1. CoNbHfSi2 (C2/m, monoclinic): r2SCAN meta-GGA shortest distance from Si to its first shell of neighbours 2.214 Å, longest distance from Si to its first shell of neighbours 2.812 Å